PBEsol+D3(BJ) gives AlCs2H5 [P4/mmm, No. 123] a cell volume of 143.1 Å³ and a number of atoms in the cell of 8.

r2SCAN meta-GGA gives Na3ClI2 [Imm2, No. 44] a unit cell volume of 459.9 Å³, a number of atoms in the cell of 12 and a volume per atom of 38.32 Å³.

r2SCAN meta-GGA predicts that Ga2BeGeN4 [C2221, No. 20] has a unit cell volume (32 atoms) of 341.8 Å³.

PET-OMat-S (machine-learned potential) predicts that Sn2K2CTe [P3m1, No. 156] has a volume of the unit cell of 175.4 Å³ and a number of atoms in the cell of 6.

r2SCAN meta-GGA predicts that V2CaO6 [C2/m, No. 12] has a volume of the conventional unit cell of 255.7 Å³ and a number of formula units Z of 2.

r2SCAN meta-GGA predicts that PuNaRbF6 [P-31c, No. 163] has a unit-cell volume (Z = 2) of 364.7 Å³.

rVV10 gives C8H18N2Te4 [C2/m, No. 12] a unit cell volume of 904.8 Å³ and a number of formula units Z of 2.

DFT (PBEsol) gives VNbCaO6 [P1, No. 1] (remark: doubtful: it relaxed to a cell whose proportions differ from the given one's by over 8%) a volume of the unit cell of 115.5 Å³ and a number of formula units Z of 1.

r2SCAN meta-GGA predicts that Co3S4 [Fd-3m] has a unit cell volume of 792.3 Å³, a number of atoms in the cell of 56 and a volume per atom of 14.15 Å³.

r2SCAN+U gives Ni2CdTeO6 [R3, No. 146] a unit cell volume (hexagonal axes, 30 atoms) of 339.3 Å³.

N12 gives BiAuCaSr [F-43m, No. 216] a cell volume V of 461.8 Å³ and a number of formula units Z of 4.

DFT (PBEsol) predicts that ScBiAg2Se4 [Amm2, No. 38] has a cell volume (16 atoms) of 426.2 Å³.